Calculated properties

PET-MAD, harmonic, on a structure that the potential relaxed and DFT didn't run on Au2TiSi (gold titanium silicide) (space group Pmmn, #59) finished: ratio of the lowest phonon gap's upper edge to its lower (1 if there is no gap) by a learned potential = 1.04, zero-point energy by a learned potential = 34.0 meV per atom, vibrational entropy at 298 K by a learned potential = 144.4 J/(mol K)
PET-MAD, harmonic, on a structure that the potential relaxed and DFT didn't run on Cu3InO3 (copper indium oxide) (space group P2/c, #13) finished: ratio of the lowest phonon gap's upper edge to its lower (1 if there is no gap) by a learned potential = 1, zero-point energy by a learned potential = 52.4 meV per atom, vibrational entropy at 298 K by a learned potential = 196.7 J/(mol K)
a learned potential, harmonic, on a structure that the potential relaxed and DFT didn't run on Rb2Ba(CO3)2 (space group R-3m, #166) finished: ratio of the lowest phonon gap's upper edge to its lower (1 if there is no gap) by a learned potential = 2.55, zero-point energy by a learned potential = 85.7 meV per atom, vibrational entropy at 298 K by a learned potential = 286 J/(mol K)
PET-OMat, harmonic, on a structure that the potential relaxed and DFT didn't run on ZrTi2Ni3As (zirconium titanium nickel arsenide) (space group Pmm2, #25) finished: ratio of the lowest phonon gap's upper edge to its lower (1 if there is no gap) by a learned potential = 1, zero-point energy by a learned potential = 34.5 meV per atom, vibrational entropy at 298 K by a learned potential = 210.0 J/(mol K)
a learned potential, harmonic, on a structure that the potential relaxed and DFT didn't run on KNa11Al4F24 (potassium sodium aluminum fluoride) (space group R3, #146) finished: ratio of the lowest phonon gap's upper edge to its lower (1 if there is no gap) by a learned potential = 1.03, zero-point energy by a learned potential = 53.5 meV per atom, vibrational entropy at 298 K by a learned potential = 960 J/(mol K)
PET-MAD, harmonic, on a structure that the potential relaxed and DFT didn't run on SrY2NiO5 (strontium yttrium nickel oxide) (space group P4/mbm, #127) finished: ratio of the lowest phonon gap's upper edge to its lower (1 if there is no gap) by a learned potential = 1.1, zero-point energy by a learned potential = 55.5 meV per atom, vibrational entropy at 298 K by a learned potential = 205.2 J/(mol K)
a learned potential, harmonic, on a structure that the potential relaxed and DFT didn't run on Sr(CF4)6(PF6)2 (space group R-3, #148) finished: ratio of the lowest phonon gap's upper edge to its lower (1 if there is no gap) by a learned potential = 1.19, zero-point energy by a learned potential = 90.9 meV per atom, vibrational entropy at 298 K by a learned potential = 1134 J/(mol K)
a learned potential, harmonic, on a structure that the potential relaxed and DFT didn't run on Ag15CuNbP15N32 (space group I-4, #82), element: Cu finished: ratio of the lowest phonon gap's upper edge to its lower (1 if there is no gap) by a learned potential = 1.13, zero-point energy by a learned potential = 88.5 meV per atom, vibrational entropy at 298 K by a learned potential = 1165 J/(mol K), mean frequency of Cu's vibrations by a learned potential = 113 cm⁻¹, root-mean-square displacement of Cu along one axis at 298 K by a learned potential = 0.103 Å
PET-MAD, harmonic, on a structure that the potential relaxed and DFT didn't run on Al3NTe3 (space group P63/m, #176) finished: ratio of the lowest phonon gap's upper edge to its lower (1 if there is no gap) by a learned potential = 1.51, zero-point energy by a learned potential = 47.9 meV per atom, vibrational entropy at 298 K by a learned potential = 212.1 J/(mol K)
a learned potential, harmonic, on a structure that the potential relaxed and DFT didn't run on Zr5Pt3 (space group P63/mcm) finished: ratio of the lowest phonon gap's upper edge to its lower (1 if there is no gap) by a learned potential = 1, zero-point energy by a learned potential = 24.0 meV per atom, vibrational entropy at 298 K by a learned potential = 315.2 J/(mol K)
PET-MAD, harmonic, on a structure that the potential relaxed and DFT didn't run on SrAl3B (strontium aluminum boride) (space group P4mm, #99) finished: ratio of the lowest phonon gap's upper edge to its lower (1 if there is no gap) by a learned potential = 1.04, zero-point energy by a learned potential = 53.5 meV per atom, vibrational entropy at 298 K by a learned potential = 123.0 J/(mol K)
a learned potential, harmonic, on a structure that the potential relaxed and DFT didn't run on (SF3)(BF4) (space group P213, #198) finished: ratio of the lowest phonon gap's upper edge to its lower (1 if there is no gap) by a learned potential = 1.14, zero-point energy by a learned potential = 81.1 meV per atom, vibrational entropy at 298 K by a learned potential = 216.9 J/(mol K)
PET-OMat, harmonic, on a structure that the potential relaxed and DFT didn't run on Rh-Bi compound RhBi (space group P213, #198) finished: ratio of the lowest phonon gap's upper edge to its lower (1 if there is no gap) by a learned potential = 1, zero-point energy by a learned potential = 16.6 meV per atom, vibrational entropy at 298 K by a learned potential = 96.0 J/(mol K)
a learned potential, harmonic, on a structure that the potential relaxed and DFT didn't run on Pd3B (palladium boride) (space group Pnma, #62) finished: ratio of the lowest phonon gap's upper edge to its lower (1 if there is no gap) by a learned potential = 1.4, zero-point energy by a learned potential = 40.4 meV per atom, vibrational entropy at 298 K by a learned potential = 117.6 J/(mol K)
PET-MAD, harmonic, on a structure that the potential relaxed and DFT didn't run on Ba3Y2P4 (barium yttrium phosphide) (space group C2/c, #15) finished: ratio of the lowest phonon gap's upper edge to its lower (1 if there is no gap) by a learned potential = 1, zero-point energy by a learned potential = 28.1 meV per atom, vibrational entropy at 298 K by a learned potential = 336.6 J/(mol K)
a learned potential, harmonic, on a structure that the potential relaxed and DFT didn't run on Ag2MnGeSe4 (space group I-4, #82) finished: ratio of the lowest phonon gap's upper edge to its lower (1 if there is no gap) by a learned potential = 1.07, zero-point energy by a learned potential = 26.2 meV per atom, vibrational entropy at 298 K by a learned potential = 332.0 J/(mol K)
PET-OMat, harmonic, on a structure that the potential relaxed and DFT didn't run on Gd2NbO5 (gadolinium niobium oxide) (space group C2/m, #12) finished: ratio of the lowest phonon gap's upper edge to its lower (1 if there is no gap) by a learned potential = 1.03, zero-point energy by a learned potential = 56.7 meV per atom, vibrational entropy at 298 K by a learned potential = 177.6 J/(mol K)
a learned potential, harmonic, on a structure that the potential relaxed and DFT didn't run on TeS2O8 (space group C2/c, #15) finished: ratio of the lowest phonon gap's upper edge to its lower (1 if there is no gap) by a learned potential = 1.16, zero-point energy by a learned potential = 94.8 meV per atom, vibrational entropy at 298 K by a learned potential = 205 J/(mol K)
PET-MAD, harmonic, on a structure that the potential relaxed and DFT didn't run on BiTa2S7 (bismuth tantalum sulfide) (space group P21/m, #11) finished: ratio of the lowest phonon gap's upper edge to its lower (1 if there is no gap) by a learned potential = 1.04, zero-point energy by a learned potential = 38.8 meV per atom, vibrational entropy at 298 K by a learned potential = 307 J/(mol K)
a learned potential, harmonic, on a structure that the potential relaxed and DFT didn't run on Hf2(CN2)N2 (space group P-3m1) finished: ratio of the lowest phonon gap's upper edge to its lower (1 if there is no gap) by a learned potential = 1.3, zero-point energy by a learned potential = 92.5 meV per atom, vibrational entropy at 298 K by a learned potential = 128.1 J/(mol K)
a learned potential, harmonic, on a structure that the potential relaxed and DFT didn't run on Hf2Sb3Te (space group Cm, #8) finished: ratio of the lowest phonon gap's upper edge to its lower (1 if there is no gap) by a learned potential = 1, zero-point energy by a learned potential = 23.1 meV per atom, vibrational entropy at 298 K by a learned potential = 237.0 J/(mol K)
PET-MAD, harmonic, on a structure that the potential relaxed and DFT didn't run on PtWCl6 (space group C2/m) finished: ratio of the lowest phonon gap's upper edge to its lower (1 if there is no gap) by a learned potential = 1.06, zero-point energy by a learned potential = 36.1 meV per atom, vibrational entropy at 298 K by a learned potential = 268.0 J/(mol K)
PET-OMat, harmonic, on a structure that the potential relaxed and DFT didn't run on Mo-Ir-Al compound MoIrAl3 (space group Pnma, #62) finished: ratio of the lowest phonon gap's upper edge to its lower (1 if there is no gap) by a learned potential = 1, zero-point energy by a learned potential = 42.6 meV per atom, vibrational entropy at 298 K by a learned potential = 133.5 J/(mol K)
PET-MAD, harmonic, on a structure that the potential relaxed and DFT didn't run on ScSi3N5 (space group P21/m, #11) finished: ratio of the lowest phonon gap's upper edge to its lower (1 if there is no gap) by a learned potential = 1.02, zero-point energy by a learned potential = 103.1 meV per atom, vibrational entropy at 298 K by a learned potential = 94.5 J/(mol K)